Q: What does r2SCAN give for the 151Eu Mössbauer spectrum of EuIr2Ge2 (space group I4/mmm)?
A: The isomer shift against EuF3 (Eu) is -8.5 mm/s, the quadrupole coupling (Eu) is -14.36 mm/s, the field gradient Vzz (Eu) is -11.4 ×10²¹ V/m² and the field gradient's asymmetry (Eu) is 0.00.